DFT results

DFT-HSE06 gives C in place of Si at the interface of Al(001) on Si(001) (1.69×10¹⁴ per cm²) (remark: the contact is strongly strained; an idealized interface; the same calculation in r2SCAN failed its lab check) a segregation energy (from the interior of Si) of -1.19 eV. DFT-HSE06 gives Al_Si at the TiN(111)/Si(111) interface (1.95×10¹⁴/cm²) (remark: the reference site may not be converged; a lone dopant may differ; an idealized interface; the same calculation in r2SCAN failed its lab check) a segregation energy (from the interior of Si) of -1.36 eV. DFT-r2SCAN predicts that Mo substituting for Ni at the type-B NiSi2(111)/Si(111) interface (0.49×10¹⁴/cm²) (remark: another sort of site lies lower; a nearly equal site gives another shift; an idealized interface; this method failed its lab check) has a segregation energy (from the interior of NiSi2) of 0.73 eV and a shift of the electron barrier (doped less clean) of -0.14 eV. DFT-r2SCAN predicts that W in place of Ni at the interface of NiGe(101) on Ge(111) (1.79×10¹⁴ per cm²) (remark: an idealized interface; this method failed its lab check) has a segregation energy (from the interior of NiGe) of -0.61 eV and a shift of the electron barrier (doped less clean) of 0.05 eV.